Computed values

Task: estimate the hybrid DFT (HSE06) result for F substituting for S (F(S)) in WMoS4 (space group Amm2) (Wyckoff 4d, x = 0, y = 0.12, z = 0.33).
Answer: (1+/0) level relative to the valence band maximum 0.67 eV and donor ionization energy (1+/0) 0.86 eV